First-principles data

Bi24Ta2O41 (space group P222, orthorhombic) by DFT-r2SCAN -> maximum electromechanical coupling coefficient k_t² 0.6 %, d33,max 11.2 pC/N, maximum longitudinal piezoelectric constant e33 0.49 C/m², max. clamped-film piezoelectric constant e31,f 1.44 C/m², g33,max 23.1 mV m/N, largest ratio of the squared effective piezoelectric coefficient e31,f to the absolute permittivity 3.2 GPa